Simulation summary

ZnAg$_{2}$BaF$_{8}$ [P$\bar{1}$]
functional: r2SCAN
rms displacement along one axis at 298 K (Ag): 0.114 Å
rms displacement along one axis at 298 K (Ba): 0.111 Å
rms displacement along one axis at 298 K (Zn): 0.104 Å
rms displacement along one axis at 298 K (F): 0.138 Å

Sr3Ag2In7 [R-3m]
functional: r2SCAN
field gradient Vzz (Ag): -2.78 ×10²¹ V/m²
field gradient's asymmetry (Ag): 0.00

CrKP$_{2}$SeS$_{6}$ [C2]
functional: r²SCAN+rVV10
quadrupole coupling size (Cr): 3.20 MHz
highest NQR line (Cr): 1.60 MHz
field gradient Vzz (P): 2.34 ×10²¹ V/m²
field gradient's asymmetry (P): 0.39
field gradient Vzz (Se): -46.6 ×10²¹ V/m²
field gradient's asymmetry (Se): 0.47

Co2VSe4 [Cm]
functional: HSE06
calculated gap of one spin: 1.98 eV

Li2CaTiO4 [I-42m]
functional: HSE06
energy of formation: -2.80 eV/atom

TiTaWAl, (110) film, about 12 Å thick
functional: LDA
density of states within about 0.2 eV of the Fermi level: 0.795 states/eV per atom

AuSrBa$_{3}$ [Cm]
functional: r2SCAN
energy of formation: -0.34 eV/atom

CaPN [P2$_{1}$/m]
functional: PBEsol
lowest optical phonon at the zone centre (negative if imaginary): 115.6 cm⁻¹